* L12 Pt3In in Pm-3m, +1.6% biaxial strain in the (111) plane: HSE06 (remark: without LO-TO splitting) ω$_{max}$(Γ) 182 cm-1
* HfTiRu2 in P4/mmm: r²SCAN G 109 GPa, Young's modulus E 280 GPa, Poisson coefficient 0.28, theoretical density 11.4 g cm⁻³, bulk modulus (K) 217 GPa, Ranganathan–Ostoja-Starzewski anisotropy index 0.41
* SrLaCuS$_3$ (100) surface in Pnma: r²SCAN E$_{surf}$ 0.75 J/m^2
* Pd$_5$In in P-62m: r²SCAN unscreened Drude ħω_p 4.75 eV, smallest principal value of unscreened ħω_p 4.15 eV, Q$_{LSP}$ (−ε′/ε″) at 633 nm 0.45, solar absorptance at zero transmittance 34 %, VLT (10 nm film) 25 %, width of the hyperbolic region 0.00 eV
* LiBa$_4$CuC$_2$O$_{10}$ in I-42m, under uniaxial strain of +0.75% in the [100] direction: PET-OMAD-S+D3(BJ) (machine-learned potential) minimum optical phonon frequency ω$_{min}$ at the Γ point (imaginary modes negative) 69.24 cm-1
* rhombohedral RbTl2UI6 in No. 146: r²SCAN+U E_above_hull 32 meV/atom, theoretical density 4.90 g cm⁻³
* RhTc$_2$O$_6$ in P4$_2$/mnm: r²SCAN E$_f$ -1.46 eV per atom
* ScSnN$_2$ in P4/mmm: LDA mean density of states in a window of roughly ±0.2 eV centred on E$_F$ 0.301 states/eV per atom, ⟨v$_F$⟩ 7.240 10⁵ m/s
* Fe$_7$Ga in I4/mmm: r²SCAN E$_f$ -0.06 eV per atom
* LaAuO3 in Pm-3m: vdW-DF-cx E$_f$ -1.57 eV per atom
* ZnInCrS$_4$ in Imma: r²SCAN DOS-weighted average of E − E$_{VBM}$ over occupied Cr 3d states -1.98 eV, occupation n_3p per S atom 4.8, DOS-weighted average of E − E$_{VBM}$ over occupied S 3p states -2.55 eV
* Cu$_3$ZnGe in R-3m: r²SCAN unscreened Drude ħω_p 4.50 eV, smallest principal value of unscreened ħω_p 4.20 eV, lowest plasmon energy ħω_pl 14.15 eV, Q$_{LSP}$ (−ε′/ε″) at 633 nm 0.98, solar absorptance at zero transmittance 29 %, VLT (10 nm film) 20 %
* NiRh$_2$Cu in P4mm: r²SCAN Drude plasma energy ħΩ_p 5.21 eV, root mean square (RMS) electron velocity on the Fermi surface 3.52 ×10⁵ m/s, ρ$_{0λ}$ product 7.05 ×10⁻¹⁶ Ω m², ħω_p,min 4.60 eV, maximum plasma frequency 5.49 eV, ρλ product along the best axis 6.35 ×10⁻¹⁶ Ω m²
* Ca2NiPdN in P4/mmm: r²SCAN G 45.8 GPa, Young's modulus E 117 GPa, Poisson coefficient 0.28, theoretical density 4.93 g cm⁻³, bulk modulus (K) 81.9 GPa, Ranganathan–Ostoja-Starzewski anisotropy index 1.2
* ordered ZnSe$_{0.75}$Te$_{0.25}$ in Cm: PBEsol+D3 harmonic mean of the directional hole effective masses 0.280 m0, Hill shear modulus 22.32 GPa, VRH Young's modulus 60.56 GPa, Voigt-Reuss-Hill Poisson ratio ν$_{VRH}$ 0.357, polycrystalline P-wave velocity 4.219 km/s
* K$_3$Fe$_2$Se$_4$ in Pnma, 300 K: r²SCAN+rVV10 size of cubic forces relative to harmonic forces in per cent for classical thermal motion 25, percentage of the inverse lifetime of heat-carrying phonons due to four-phonon collisions 10, coherence contribution to lattice thermal conductivity in percent 24
* sulvanite Cu$_3$NbS$_4$ in P-43m: r²SCAN k²_max (thickness-shear mode) 0.9 %, thin-film piezo coefficient e31f (max.) 0.13 C/m2, energy harvesting figure of merit in the optimum orientation 0.3 GPa
* RhSi in P2$_1$/c, electrons: HSE06+SOC absolute Seebeck coefficient S(T = 600 K) at doping level N = 1e+18 cm⁻³ -6 uV/K, absolute Seebeck coefficient S(T = 600 K) at doping level N = 1e+19 cm⁻³ -7 uV/K, absolute Seebeck coefficient S(T = 600 K) at doping level N = 1e+20 cm⁻³ -17 uV/K, absolute Seebeck coefficient S(T = 600 K) at doping level N = 1e+21 cm⁻³ -72 uV/K
* Cu2In2SiS6 in C2: r²SCAN theoretical density 4.07 g cm⁻³, energy relative to competing phases 10 meV/atom, cohesive energy 3.85 eV per atom; vs observed: Cu2In2SiS6 (monoclinic): density = 4.2342 g/cm³ (X-ray density)
* Ca2Pt5AuAl4 in Cmmm, +1.5% uniaxial strain along [001], other dimensions held: HSE12 computed energy gap 0.00 eV
* ordered K$_{0.4}$Na$_{0.6}$H in C2/m: r²SCAN electron effective mass in a direction tilted 10 degrees from the a axis 0.35 m0, conduction-band effective mass normal to that direction 0.91 m0
* L10 PtHg: r²SCAN real dielectric function ε$_1$(633 nm) -3.0, ε″(633 nm) 15
* hexagonal carbon(0001) on top of calcium titanium silicate (100): r²SCAN+rVV10 shortest film–substrate distance 2.88 Å, interface dipole (ID) -0.232 eV
* NbPt8 in I4/mmm, (110) surface: r²SCAN E$_{surf}$ 1.86 J/m^2